First-principles data

With r²SCAN, we obtain for BaNi3P2 (C2/m) a unit cell volume (24 atoms) of 395.4 Å³. With LDA, we obtain for NiIrHfSi2 (Cccm) a unit cell volume (20 atoms) of 279.0 Å³. With GGA-PBE, we obtain for SiGe (I-4m2) a conventional cell volume of 69.03 Å³ and a number of formula units Z of 2. With GGA-PBE, we obtain for hexagonal Laves phase Os2Ce a unit cell volume of 221.6 Å³ and a number of formula units Z of 4. Calculations on Ta2Ru4ZnSn (Fd-3m) with HSE06 yield a conventional cell volume (128 atoms) of 1926 Å³. With r²SCAN, we obtain for Zn17Tm2 (R-3m) a volume of the unit cell (hexagonal axes) of 869.8 Å³ and a number of atoms in the cell of 57. With r²SCAN, we obtain for GaIrNiMg (F-43m) a conventional cell volume of 215.0 Å³ and a number of atoms in the cell of 16. With rigid-ion Morse (force field), we obtain for SiO2 (P6_322) (remark: doubtful) a unit cell volume (Z = 4) of 204.1 Å³ and a volume per atom of 17.01 Å³. With r²SCAN, we obtain for Cu6DyO8Cl (Fm-3m) a unit-cell volume (Z = 4) of 772.5 Å³. With GGA-PBE, we obtain for rock salt BiY a volume of the conventional unit cell (Z = 4) of 253.7 Å³. With GFN1-xTB (tight binding), we obtain for GeSi11 (Pmm2) a conventional cell volume of 266.0 Å³, a number of atoms in the cell of 12 and a volume per atom of 22.17 Å³. With r²SCAN, we obtain for Ca3Al2Ge3 (Pnma) a volume of the unit cell (32 atoms) of 729.0 Å³.